First-principles data

Formula, Symmetry, System, Functional, Remark, Result
CaZnGa4, Cmcm, -, r²SCAN, -, states at the Fermi level per eV per atom of its element (Ca 3d) 0.27; states at the Fermi level per eV per atom of its element (Zn 3d) 0.013; states at the Fermi level per eV per atom of its element (Ga 4s) 0.090; states at the Fermi level per eV per atom of its element (Ga 4p) 0.26
BeCdSSe, P3m1, "neutral V_Be defect, supercell size: 36 atoms, reference: pure elements", PBEsol+D3(BJ), doubtful: it includes the strain energy of another functional's geometry, defect formation energy 1.88 eV
B19 TiPt, Pmma, -, LAK, -, calculated band gap 0.00 eV
W2Ir9Pt, P4/mmm, "neutral V_Ir defect (site 4 of 4), supercell size: 48 atoms, reference: pure elements", PET-OMat-S (machine-learned potential), -, defect formation energy 2.19 eV
hexagonal lanthanum oxide, -, (O_i + Ge_La) complex, HSE06, the host may rearrange around Ge_La–O_i(-3), net spin moment (charge -3) 0 μB
Zr3Au4Zn2, C2/m, -, r²SCAN, -, "sizes of spin moments (with spin-orbit coupling, Zr) 0.13 μB"
Sr2Ni3Sn5, Ibam, 119Sn Mössbauer spectrum, r²SCAN, -, mean isomer shift against CaSnO3 or SnO2 1.97 mm/s
CsNaMg2AsP, Imm2, -, r²SCAN, -, volume 28.3 Å³ per atom
amorphous La0.6Zr0.4O1.58N0.08, -, -, r2SCAN+rVV10, a learned potential made the glass, Cahill-Pohl minimum thermal conductivity at 300 K 0.79 W/(m K); Cahill-Pohl minimum thermal conductivity at high temperature 0.87 W/(m K); longitudinal speed of sound 4.80 km/s; transverse speed of sound 2.44 km/s
Li4RhH5, I4/mmm, electrons, r2SCAN + spin-orbit coupling, "The undoped crystal's own electrons and holes change the coefficient by 10 μV/K or more up to 10²¹ per cm³ at 300 K, up to 10²¹ at 600 K and up to 10²¹ at 900 K, and the second set's often at heavier doping and lower temperature too. Those values hang on the overlap, and on giving electrons and holes the same relaxation time. r2SCAN can close a real gap", Seebeck coefficient at 300 K (doping 1e+18 per cm³) -1 μV/K; Seebeck coefficient at 300 K (doping 1e+19 per cm³) -1 μV/K; Seebeck coefficient at 300 K (doping 1e+20 per cm³) -1 μV/K; Seebeck coefficient at 300 K (doping 1e+21 per cm³) -1 μV/K
TlAg2InSe4, I-4, -, HSE06, -, calculated least direct gap 0.41 eV; calculated band gap with spin-orbit coupling 0.34 eV; calculated least direct gap with spin-orbit coupling 0.34 eV
Ni2Pt3Zn4, C2/m, -, r²SCAN, "metallic, and in good metals electrons carry most of the heat", bulk over shear modulus 3.55; longitudinal sound speed 4.38 km/s; transverse sound speed 1.98 km/s; mean sound speed 2.23 km/s; Debye temperature 280 K; minimum lattice thermal conductivity 0.82 W/(m K)
MnRuRhZn, F-43m, -, r²SCAN, -, volume 13.3 Å³ per atom
RbNaO6, C2/m, -, MACE-MPA-0 (machine-learned potential), doubtful: it relaxed to a cell whose proportions differ from the given one's by over 8%; without LO-TO splitting, top optical phonon 1283 cm⁻¹
Cs2TlSn2Br7, I4/mmm, -, r2SCAN+rVV10 shifted to the HSE06 gap, -, refractive index at long wavelengths 2.27; electronic permittivity 5.15; refractive index at 589 nm 2.54; birefringence at long wavelengths 0.220; birefringence at 589 nm 0.317; onset of direct absorption at 1 per μm 1.44 eV
CsTlSiF6, P312, -, r²SCAN, -, "electrons per atom (filled shells, Si 3p) 0.6; band centre from the valence band top (filled shells, Si 3p) -4.74 eV; electrons per atom (filled shells, F 2p) 5.7; band centre from the valence band top (filled shells, F 2p) -2.77 eV"
VMo4, C2/m, -, r²SCAN, -, interband ε2 (3 eV) 25; interband ε2 (5 eV) 17
Y4PdAl, F-43m, -, r²SCAN, -, bulk modulus 63 GPa
KAgCl4, C2/c, -, r2SCAN+rVV10, -, energy of formation -1.11 eV per atom
NaBaIF2, P4mm, -, r2SCAN+rVV10, -, mean Bader basin volume (Na) 9.4 Å³; mean Bader basin volume (Ba) 25.5 Å³; mean Bader basin volume (I) 55.1 Å³; mean Bader basin volume (F) 17.9 Å³
amorphous Si72Y21Al7 oxynitride with 72% N, -, -, r2SCAN+rVV10, a learned potential made the glass, Cahill-Pohl minimum thermal conductivity at 300 K 1.3 W/(m K); Cahill-Pohl minimum thermal conductivity at high temperature 1.7 W/(m K); longitudinal speed of sound 7.68 km/s; transverse speed of sound 4.31 km/s
Ti6NiSn2, P-62m, -, r²SCAN, -, "sizes of spin moments (with spin-orbit coupling, Ni) 0.22 μB"
Au2SnS3, Cmc2_1, -, r2SCAN and r2SCAN+rVV10, signs depend on the cell's orientation, electrons' part of the Pockels coefficient (r23) 1.72 pm/V; electrons' part of the Pockels coefficient (r13) 1.57 pm/V; electrons' part of the Pockels coefficient (r51) 1.18 pm/V; electrons' part of the Pockels coefficient (r42) 1.73 pm/V; electrons' part of the Pockels coefficient (r33) -0.26 pm/V
CsLiCN2, P2/c, Sr_Cs defect, r2SCAN with HSE06 band edges, -, unpaired electrons (charge +1) 0.00; unpaired electrons (charge 0) 1; unpaired electrons (charge -1) 0.00